Computed values

the Boltzmann equation for a metal (r²SCAN, scaled by Ziman's formula, with PBEsol's spin-orbit correction) run on Sc3Ir3Ge2B [P-62m] finished: phonon-limited resistivity at 77 K from the Ziman formula (r2SCAN, including any spin-orbit correction) = 5.26 μΩ cm
the Boltzmann equation for a metal (r²SCAN, scaled by Ziman's formula, with PBEsol's spin-orbit correction) run on scandium monotelluride [P6_3/mmc] finished: phonon-limited resistivity at 77 K from the Ziman formula (r2SCAN, including any spin-orbit correction) = 14.51 μΩ cm